We ran DFT (r2SCAN) on orthorhombic GaNi3Pr2 (Imm2, #44) (remark: 4f moments left out) and found that its magnetic moment is 0.00 μB/formula unit.

We ran DFT (r2SCAN) on LuZr2SbO4 (P4/mmm) and found that its magnetic moment is 0.00 μB/formula unit.

We ran DFT (r2SCAN) on Ta2W2Co3 (P6/mmm) and found that its magnetic moment is 0.00 μB/formula unit.

When orthorhombic VTaSr4O8 (Cmmm, #65) is calculated with r2SCAN+U, the magnetic moment is 0.00 μB/formula unit.

We ran rev-vdW-DF2 on PbI (P-3m1) and found that its magnetic moment is 0.00 μB/formula unit.

We ran DFT (r2SCAN) on cubic GaSc3N (Pm-3m, #221) and found that its magnetic moment is 0.00 μB/formula unit.

When TlAc3O6 (R-3) is calculated with DFT (r2SCAN), the magnetic moment is 0.00 μB/formula unit.

We ran DFT (r2SCAN) on rhombohedral HgMgTe2 (R3m, #160) and found that its magnetic moment is 0.00 μB/formula unit.

We ran DFT (PBEsol) on monoclinic ZnBaSb2 (P21/m, #11) and found that its magnetic moment is 0.00 μB/formula unit.

We ran r2SCAN+rVV10 on triclinic Mo5Si6O27 (P-1, #2) and found that its magnetic moment is 0.00 μB/formula unit.

When cubic Pd3V (Pm-3m, #221) is calculated with r2SCAN+SOC (remark: other calculations of this phase find no net moment), the magnetic moment is 1.40 μB/formula unit.

We ran DFT-LDA on tetragonal Mn2CaP2 (I4/mmm, #139) (remark: other calculations of this phase find no net moment) and found that its magnetic moment is 1.81 μB/formula unit.

When BiPaO4 (I41/amd) is calculated with DFT (r2SCAN), the magnetic moment is 0.00 μB/formula unit.

We ran DFT (PBE) on tetragonal Pd5Mn2Ge (P4/mmm, #123) and found that its magnetic moment is 0.00 μB/formula unit.

We ran r2SCANh on PbCu16Zn7Si8S32 (Cm) and found that its magnetic moment is 0.00 μB/formula unit.

We ran r2SCAN+rVV10 on CsGa2H7 (R-3) and found that its magnetic moment is 0.00 μB/formula unit.